Simulation summary

Formula & Space group & Case & Method & Remark & Result & expt. \\
\hline
47Al$_2$O$_3$·27Y$_2$O$_3$·26.1SiO$_2$ glass & - & - & r2SCAN+rVV10 & a learned potential made the glass & volumetric mass density 3.766 g/cm^3; modulus of elasticity in tension 123.969 GPa; ⟨CN_cation⟩ 5.081; mean bond length ⟨d⟩ 1.994 Å; energy of formation ΔE$_f$ -3.402 eV atom⁻¹ & - \\
MgCd$_4$Se$_5$ & I$\bar{4}$ & Al$_{\mathrm{Mg}}$ center & HSE & - & (1+/0) charge transition level above the VBM 1.92 eV; (1+/0) charge transition level below the CBM 0.02 eV & - \\
VPd & Pmma & - & GGA-PBEsol & without LO-TO splitting & highest optical phonon frequency at Γ 245 cm⁻¹ & - \\
hexagonal trisodium antimonide & P6$_3$/mmc & - & BEEF-vdW & - & ΔE$_f$ -0.44 eV atom⁻¹ & formation enthalpy = -219.5 kJ/mol (298 K) \\
La$_3$Y$_5$S$_8$ & R$\bar{3}$m & - & r²SCAN & - & n(La 5d) per atom summed over filled states 2.2; n(La 4f) per atom summed over filled states 0.2; occupied La 4f band center relative to the Fermi level -2.46 eV; n(Y 4d) per atom summed over filled states 2.1; n(S 3p) per atom summed over filled states 4.6; occupied S 3p band center relative to the Fermi level -5.20 eV & - \\
KTlO$_2$ & R$\bar{3}$m & Tl$_{\mathrm{K}}$ center & HSE & further charges may be stable & (2+/0) charge transition level above the VBM 1.55 eV; (2+/0) charge transition level below the CBM 0.52 eV & - \\
Ca$_3$Se$_2$S & Immm & absolute temperature 300 K & r2SCAN+rVV10 & - & intragrain lattice thermal conductivity along a for a grain size of 100 nm 6.8 W/m-K; lattice thermal conductivity along the b axis within a single 100 nm grain 7.7 W/m-K; phonon thermal conductivity in the c direction inside one 100 nm grain 5.3 W/m-K & - \\
CdAlSbSe & R3m & - & M06-2X & - & theoretical minimum direct energy gap 3.331 eV & - \\
Mg$_3$Ni$_3$MnO$_8$ & R$\bar{3}$m & absolute temperature 600 K & r2SCAN+U & - & 50% thermal conductivity accumulation frequency at 100 nm grain size 117 cm⁻¹; 90% thermal conductivity accumulation frequency at 100 nm grain size 345 cm⁻¹ & - \\
Mg2Al2Se4S & P-3m1 & at 600 K & r2SCAN+rVV10 & - & frequency at 50% cumulative lattice thermal conductivity 68 cm⁻¹; frequency at 90% cumulative lattice thermal conductivity 130 cm⁻¹ & - \\
Ba$_4$MgZn$_3$ & P4/mmm & - & r²SCAN & - & atomic volume 35.8 A^3/atom & - \\
TaO$_{2.14}$N$_{0.24}$/InAlAs$_2$ insulator-semiconductor interface & - & - & dielectric-dependent PBE0 & a learned potential made the glass; this method failed its lab check & theoretical band-gap energy of the gate insulator 4.782 eV & - \\
Na2Ge3P3 & C2/m & - & r2SCAN shifted to the HSE06 gap & - & static refractive index n(0) 2.92; optical permittivity ε$_{opt}$ 8.55; RI at 589 nm 3.36; static electronic birefringence 0.233; birefringence Δn at 589 nm 0.222; energy at which direct absorption first reaches 1 per micrometre 2.31 eV & - \\
amorphous As25Sn7Se68 & - & - & r2SCAN with HSE06's shift & a learned potential made the glass & refractive index at a wavelength of 1550 nm 2.789 & - \\
rubidium graphite & Fddd & conduction electrons & HSE06 + SOC & - & peak relaxation-time-normalized power factor at 600 K 3.9 ×10¹⁰ W/(m K² s); peak relaxation-time-normalized power factor at 900 K 9.0 ×10¹⁰ W/(m K² s) & - \\
MgScVS$_4$ & Imma & - & r²SCAN & - & stiffness coefficient c$_{44}$ 39.1 GPa; stiffness coefficient c$_{55}$ 40.7 GPa; stiffness coefficient c$_{66}$ 18.5 GPa & - \\
CaHfO3 & I4/mcm & - & r²SCAN & - & atomic volume 12.9 A^3/atom & - \\
NiPd$_7$Cu$_4$ & P$\bar{1}$ & - & r²SCAN & - & ρλ along the worst axis 20.0 ×10⁻¹⁶ Ω m²; current spin polarisation P 40 % & - \\
CsCaNdBr$_6$ & P$\bar{3}$1c & - & r2SCAN+rVV10 & 4f levels left out & convex hull distance ΔE$_{hull}$ 52 meV atom⁻¹; ρ$_{calc}$ 3.60 g/cm^3 & - \\
Ba2PtBiN & P4/mmm & - & r2SCAN+rVV10 & - & principal component of the electric field gradient at the barium site 12.4 ×10²¹ V/m²; EFG asymmetry parameter η at the Ba site 0.15; absolute value of eQV_zz/h at the barium nucleus 70.5 MHz; max. NQR freq. (Ba) 35.4 MHz; principal component of the electric field gradient at the bismuth site 79.0 ×10²¹ V/m²; EFG asymmetry parameter η at the Bi site 0.00 & - \\
Cu2CdSnSe3S & Cm & Sb on Sn's site & r2SCAN with HSE06 band edges & - & number of unpaired electrons per defect of charge +1 0.00; number of unpaired electrons per defect of charge 0 1 & - \\
rock-salt indium(II) selenide & Fm$\bar{3}$m & +2% [001] uniaxial strain & r²SCAN & - & lowest zone-centre optic mode frequency (negative when imaginary) 59.56 cm⁻¹ & - \\
Gd$_2$GeO$_5$ & Pnma & absolute temperature 300 K & r²SCAN & - & 50% thermal conductivity accumulation frequency at 100 nm grain size 66 cm⁻¹; 90% thermal conductivity accumulation frequency at 100 nm grain size 216 cm⁻¹ & - \\
MgInBi & Pnma & - & HSE & - & theoretical electronic band gap E$_g$ with SOC included 0.00 eV & - \\